Simulation summary

crystal	space group	system	theory	remark	result
C₁₇H₁₅BrF₃NO₃	P2₁, monoclinic	-	r2SCAN+rVV10	-	volume 10 Å³ per atom
Sc₈ThGe₂S₈	P2/m, monoclinic	element: Sc, temperature: 1200, vacancies: 0	PET-MAD, by classical dynamics	an upper limit	log₁₀ Dtr of Sc in the defect-free crystal at 1200 K (uMLIP-MD, value or upper bound) -8.38 cm²/s
cubic AlSb(110) covered by hexagonal Ni₃N(101̄1)	-	-	r2SCAN+rVV10	this method failed a lab check: work of separation	ideal work of separation 2.83 J/m^2
MgSiSbAs	I2₁2₁2₁, orthorhombic	-	DFT-r2SCAN	-	density 3.883 g/cm³; mean nearest-neighbour distance 2.502 angstrom; cell parameter a 6.074 angstrom; unit cell dimension b 6.216 angstrom; unit-cell parameter c 11.29 angstrom; average distance from the Mg site to its 4 nearest neighbors 2.721 angstrom